Calculated properties

With HSE06, we obtain for rhombohedral BaMgAg₂ (R-3m) a density of states within about 0.2 eV of the Fermi level of 0.472 states/eV per atom and a mean Fermi velocity of 7.053 10⁵ m/s.
With r2SCAN+U, we obtain for monoclinic Pb₄Bi₃Fe₂Cr₃O₁₆ (C2) a formation energy of -1.60 eV/atom.
Calculations on Mg_In in cubic ordered In₀.₈₇₅Ga₀.₁₂₅P (F-43m) (on the 24g position, fractional coordinates 0.0, 0.25, 0.25) with HSE06 yield a transition level above valence band (0/-1) of 0.05 eV and a transition level below conduction band (0/-1) of 1.36 eV.
With r2SCAN with spin–orbit coupling, we obtain for tetragonal NbVPt₆ (P4/mmm) an orbital moments (spins along c, V) of 0.039 μB and an orbital moments (spins along a, V) of 0.019 μB.
Calculations on Rh_Ta× (next to 8 Rh and 4 Ta) in tetragonal Ta₃IrRh₂ (P4/mmm) (calculated in a cell of 24 atoms) with PBEsol yield a density of states within about 0.4 eV of the Fermi level of 0.738 states/eV per atom.
With LDA, we obtain for cubic MoCr₄Zn (F-43m) a density of states within about 0.2 eV of the Fermi level of 0.454 states/eV per atom.
Calculations on ZnMnIn2Br6 (P1) with r2SCAN+U+rVV10 yield a mean electron effective mass of 1.20 m_e.
With r²SCAN, we obtain for tetragonal Tm₅Ir₄Ge₁₀ (P4/mbm) a states at the Fermi level of 0.33 per eV per atom.
With r2SCAN with HSE06 band edges, we obtain for a film of Mn₃W on a-SiO₂ (remark: a learned potential made the glass; doubtful) a hole barrier of 5.242 eV.
With r2SCAN with spin–orbit coupling, we obtain for trigonal KBiMnCl₆ (P-31c) a magnetic anisotropy constant of 0.040 MJ/m³, a magnetic anisotropy energy of 0.066 meV per magnetic atom, a magnetic anisotropy field of 0.46 T, a magnetic hardness parameter of 1.02, a bound on the energy product of 10 kJ/m³ and a spin magnetisation of 0.22 T.
With r²SCAN, we obtain for rhombohedral PbNp(PO₄)₂ (R-3) an energy above hull of 18 meV/atom, a cohesive energy of 5.66 eV/atom, a density of 6.64 g/cm³ and a formation energy with spin-orbit coupling of -2.572 eV/atom.
Calculations on trigonal Bi₂Ge₂Se₅ (P-3m1) with r2SCAN with spin–orbit coupling (remark: The undoped crystal's own electrons and holes change the coefficient by 10 μV/K or more up to 10¹⁹ per cm³ at 600 K and up to 10²⁰ at 900 K, and the second set's often at heavier doping and lower temperature too. Those values hang on the gap, and on giving electrons and holes the same relaxation time. r2SCAN usually makes a gap too narrow. HSE06 gives these bands a gap of 0.39 eV) yield a undoped Seebeck coefficient (a, 300 K) of -72 μV/K, a undoped Seebeck coefficient (a, 600 K) of 13 μV/K, a undoped Seebeck coefficient (c, 300 K) of 401 μV/K, a undoped Seebeck coefficient (c, 600 K) of 390 μV/K and a undoped Seebeck coefficient (c, 900 K) of 333 μV/K.